DFT results

## Ga₂Ir₂La [I4/mmm], (101)-oriented surface, terminated by half a plane of La, with Ir beneath
r²SCAN results
perpendicular relaxation of the outermost lanthanum atoms away from the slab's central plane: -0.27 Å

## Ir₅Ca₂B₄ [Fmmm], (111)-oriented surface, terminated by half a plane of Ir, with Ca beneath
r²SCAN results
perpendicular relaxation of the outermost iridium atoms away from the slab's central plane: -0.17 Å

## Cu2CdSiS4 [Pmn21], (120) surface, ending in CuS over CdS and S
r²SCAN results
perpendicular relaxation of the outermost copper atoms away from the slab's central plane: -0.56 Å
perpendicular relaxation of the outermost sulfur atoms away from the slab's central plane: 0.03 Å

## SnLaCa [I4/mmm], (101)-oriented surface, terminated by half a plane of Ca, with La beneath
r²SCAN results
perpendicular relaxation of the outermost calcium atoms away from the slab's central plane: 0.21 Å

## Al₂Nb₃N [P4₁32], (100)-oriented surface, Nb-terminated, with Al beneath
r²SCAN results
perpendicular relaxation of the outermost niobium atoms away from the slab's central plane: -0.12 Å

## Ruddlesden-Popper Fe₂Sr₃O₆, (001)-oriented surface, O-terminated, with Sr beneath
r2SCAN+U results
perpendicular relaxation of the outermost oxygen atoms away from the slab's central plane: -0.01 Å

## rock-salt CsF, (110)-oriented surface, CsF-terminated, with CsF beneath
r²SCAN results
perpendicular relaxation of the outermost cesium atoms away from the slab's central plane: -0.04 Å
perpendicular relaxation of the outermost fluorine atoms away from the slab's central plane: -0.20 Å

## BaSO4 [Pnma], (100) surface, ending in BaO over 3 O
r²SCAN results
perpendicular relaxation of the outermost oxygen atoms away from the slab's central plane: -0.24 Å
perpendicular relaxation of the outermost barium atoms away from the slab's central plane: -0.29 Å

## SrSi2O5 [Cmce], (110) surface, ending in half a plane of Si2O4 over SrSiO3, SrSiO3 and Si2O4
r²SCAN results
perpendicular relaxation of the outermost silicon atoms away from the slab's central plane: -0.63 Å

## Cu₄P₃Se₄ [P1̄], (100)-oriented surface, Cu-terminated, with P beneath
r²SCAN results
perpendicular relaxation of the outermost copper atoms away from the slab's central plane: -1.01 Å

## Rh₃LaSi₂ [Imma], (101)-oriented surface, terminated by half a plane of Rh, with 2 Si beneath
r²SCAN results
perpendicular relaxation of the outermost rhodium atoms away from the slab's central plane: -0.31 Å

## MoFeN₂ [P6₃/mmc], (0001)-oriented surface, terminated by half a plane of Fe, with N beneath
r²SCAN results
perpendicular relaxation of the outermost iron atoms away from the slab's central plane: -0.24 Å

## InV3O9 [C2/c], (100) surface, ending in half a plane of In over O
r²SCAN results
perpendicular relaxation of the outermost indium atoms away from the slab's central plane: -1.24 Å

## delafossite YCuO2 [R-3m], (01-15) surface, ending in half a plane of YO2 over Cu
r²SCAN results
perpendicular relaxation of the outermost yttrium atoms away from the slab's central plane: -0.28 Å

## Ta₂Ge [Pnma], (210)-oriented surface, Ge-terminated, with Ta beneath
r²SCAN results
perpendicular relaxation of the outermost germanium atoms away from the slab's central plane: 0.11 Å

## Al₆Co₅ [Immm], (011)-oriented surface, Al-terminated, with Co and Al beneath
r²SCAN results
perpendicular relaxation of the outermost aluminum atoms away from the slab's central plane: -0.11 Å

## Mn₂YSi₂ [I4/mmm], (103)-oriented surface, Mn-terminated, with Si beneath
r²SCAN results
perpendicular relaxation of the outermost manganese atoms away from the slab's central plane: -0.09 Å

## Pd₅Sr₄P₅ [Cmcm], (152)-oriented surface, terminated by 2 P, with 2 P and PdP beneath
r²SCAN results
perpendicular relaxation of the outermost phosphorus atoms away from the slab's central plane: -0.33 Å

## ZnPt₂RhSc₄ [R3̄m], (101̄1)-oriented surface, terminated by half a plane of Zn, with Sc beneath
r²SCAN results
perpendicular relaxation of the outermost zinc atoms away from the slab's central plane: -0.04 Å

## FeTi₂P₃O₁₂ [R3̄c], (101̄1)-oriented surface, terminated by half a plane of PO₂, with O beneath
r²SCAN results
perpendicular relaxation of the outermost phosphorus atoms away from the slab's central plane: -0.13 Å

## VNb₆Rb₂Cl₁₈ [R3̄], (011̄2)-oriented surface, Rb-terminated, with Cl beneath
r2SCAN+U results
perpendicular relaxation of the outermost rubidium atoms away from the slab's central plane: -0.27 Å

## C₈H₁₁NO₇ [P1̄], (101̄)-oriented surface, H₂O-terminated, with H₂C₂O beneath
r2SCAN+rVV10 results
perpendicular relaxation of the outermost hydrogen atoms away from the slab's central plane: -0.02 Å
perpendicular relaxation of the outermost oxygen atoms away from the slab's central plane: -0.04 Å

## Bi₂Ba₆Te₃O₁₈ [Immm], (001)-oriented surface, terminated by 2 O, with BiTeO₂ beneath
r²SCAN results
perpendicular relaxation of the outermost oxygen atoms away from the slab's central plane: -0.32 Å

## Ga₆AuCa [P4/mmm], (001)-oriented surface, terminated by half a plane of Au, with 2 Ga beneath
r²SCAN results
perpendicular relaxation of the outermost gold atoms away from the slab's central plane: -0.62 Å